DFT results

At the r2SCAN meta-GGA level, CaIr2Ge2 [I4/mmm] shows a vibrational entropy (50 K) of 16.0 J/(mol K), a vibrational entropy (100 K) of 54.5 J/(mol K), a vibrational entropy (200 K) of 120.5 J/(mol K), a vibrational entropy (298 K) of 166.0 J/(mol K), a vibrational entropy (600 K) of 250.5 J/(mol K) and a vibrational entropy (1000 K) of 313.5 J/(mol K).